Calculations on Li2AgAs (No. 63) with HSE06 yield a theoretical least direct gap of 0.65 eV.